{"formula": "Mo2SbP", "sg": "P-6m2", "xc": "PET-MAD-S 1.6 (machine-learned potential)", "unit cell volume [Å³]": 67.31, "number of formula units Z": 1}
{"formula": "CsRbAu2", "sg": "P4/mmm", "xc": "DFT-PBE", "unit cell volume [Å³]": 157.3, "number of formula units Z": 1}
{"formula": "GaSnSb", "sg": "P3̄m1, #164", "xc": "DFT-PBEsol", "unit cell volume [Å³]": 185.6, "number of atoms in the cell": 6, "volume per atom [Å³]": 30.93}
{"formula": "Ag4Ga4S6TeSe", "sg": "P1", "xc": "DFT-PBEsol", "unit cell volume [Å³]": 356.4, "number of atoms in the cell": 16}
{"formula": "Hf₂Nb₂N₃", "sg": "Imm2, #44", "xc": "DFT-r2SCAN", "unit cell volume (Z = 2) [Å³]": 176.0}
{"formula": "cubic ScN", "xc": "DFT-PBEsol", "unit cell volume [Å³]": 89.47, "number of atoms in the cell": 8, "volume per atom [Å³]": 11.18}
{"formula": "Sc₂Ag₂HfZrS₈", "sg": "C2/m, #12", "xc": "DFT-PBEsol", "unit cell volume [Å³]": 593.4, "number of atoms in the cell": 28}
{"formula": "fcc Cs", "xc": "DFT-r2SCAN", "remark": "doubtful", "unit cell volume [Å³]": 491.1, "number of atoms in the cell": 4}
{"formula": "SiS₂", "sg": "Pna2₁, #33", "xc": "r2SCAN+D4", "unit cell volume (Z = 4) [Å³]": 257.8, "volume per atom [Å³]": 21.48}
{"formula": "V₉W", "sg": "P2₁/m, #11", "xc": "MACE-MPA-0 (machine-learned potential)", "unit cell volume [Å³]": 272.2, "number of atoms in the cell": 20}
{"formula": "LiCaPuF₈", "sg": "C2, #5", "xc": "DFT-r2SCAN", "unit cell volume (22 atoms) [Å³]": 286.0}
{"formula": "SnBi", "sg": "P4/nmm", "xc": "r2SCAN+rVV10", "unit cell volume (4 atoms) [Å³]": 124.2, "volume per atom [Å³]": 31.04}
{"formula": "MoFe₂", "sg": "Fd3̄m, #227", "xc": "DFT-r2SCAN", "unit cell volume (Z = 8) [Å³]": 311.8}
{"formula": "Ga₃Al₂P₂Sb₃", "sg": "R3m, #160", "xc": "r2SCAN+SOC", "unit cell volume (hexagonal axes) [Å³]": 759.0, "number of atoms in the cell": 30, "volume per atom [Å³]": 25.30}
{"formula": "Zr2O", "sg": "P-3m1", "xc": "LAK", "unit cell volume (3 atoms) [Å³]": 50.09}
{"formula": "SiO₂", "sg": "Cc, #9", "xc": "PET-MAD-S 1.6 (machine-learned potential)", "unit cell volume [Å³]": 358.9, "number of atoms in the cell": 24}
{"formula": "Y₆Pt₂Se₃S", "sg": "C2/m, #12", "xc": "DFT-r2SCAN", "unit cell volume [Å³]": 580.6, "number of formula units Z": 2}
{"formula": "Na₂S", "sg": "Pnma, #62", "xc": "PBE+D4", "unit cell volume (Z = 4) [Å³]": 252.7, "volume per atom [Å³]": 21.06}
{"formula": "KScSeTe", "sg": "R3m, #160", "xc": "DFT (LDA)", "unit cell volume (hexagonal axes) [Å³]": 322.1, "number of formula units Z": 3}
{"formula": "LaY₂Si₆N₁₁", "sg": "P4bm, #100", "xc": "DFT-r2SCAN", "unit cell volume [Å³]": 490.0, "number of formula units Z": 2}
{"formula": "VWO₄", "sg": "Pmn2₁, #31", "xc": "DFT-PBE", "unit cell volume (12 atoms) [Å³]": 129.9}
{"formula": "Cu₂MnAl Heusler alloy", "sg": "Fm3̄m, #225", "xc": "revTPSS", "unit cell volume [Å³]": 200.6, "number of atoms in the cell": 16, "volume per atom [Å³]": 12.54}
{"formula": "BaCa₂Ge₄", "sg": "Immm, #71", "xc": "DFT-r2SCAN", "unit cell volume (Z = 2) [Å³]": 366.4, "volume per atom [Å³]": 26.17}
{"formula": "Ba₂SrPbS₄", "sg": "Imma, #74", "xc": "r2SCAN+rVV10", "unit cell volume [Å³]": 946.9, "number of atoms in the cell": 32, "volume per atom [Å³]": 29.59}